crystal	space group	system	functional	electron effective mass [m₀]
C2 O4 Rb1 S2 Sc1	P-1	-	mBEEF	1.11
Cs1 Ga1 Te2	Ama2	-	optB88-vdW	0.73
Ba2 O6 Pd1 Pu1	Fm-3m	-	r2SCAN meta-GGA	1.70
BaAcGaS4	P21/m	-	r²SCAN+rVV10	0.66
C14H8O2	P2_1/c	pressure: 1 GPa	HSE06+D3	2.51
NaMgBN2	I-4m2	-	DFT-LDA	0.46
K1 O1 Rb5 S1 Te1	P4mm	-	DFT (PBEsol)	0.41
Al1 Ga2 In4 P7	R3m	under uniaxial strain of +0.5% in the [1-100] direction	r2SCAN meta-GGA	0.13